Calculated properties

* a-(HfO₂)₀.₅₄₃(SiO₂)₀.₃₉₄(Al₂O₃)₀.₀₆₄: r2SCAN+rVV10 (remark: a learned potential made the glass) dens. 6.141 g/cm³, E 105.918 GPa, average number of nearest neighbors per cation 5.173, mean bond distance 1.930 Å, formation energy E_f -3.354 eV/atom
* MnOs₂O₆ (space group Pbcn): r2SCAN+U crystallographic density Dx 9.03 g/cm³, decomposition energy (negative if stable) 34 meV/atom